DFT (r2SCAN) gives ZrCu8In3 (space group R3m, No. 160) an unscreened Drude plasma energy of 3.41 eV, a lowest plasmon energy ħω_pl of 13.43 eV, a plasmonic figure of merit −ε′/ε″ at 633 nm of 0.58, a percentage of solar radiation absorbed by an opaque slab of 32 %, a luminous transmittance T_lum for a 10 nm thin film of 19 % and a hyperbolic bandwidth of 0.00 eV.
DFT (r2SCAN) predicts that LaPd5In2 (space group Immm, No. 71) has an unscreened Drude plasma energy of 4.11 eV, a minimum Drude plasma frequency over polarization directions of 3.00 eV, a lowest plasmon energy ħω_pl of 9.11 eV, a percentage of solar radiation absorbed by an opaque slab of 44 %, a luminous transmittance T_lum for a 10 nm thin film of 25 % and a hyperbolic bandwidth of 0.00 eV.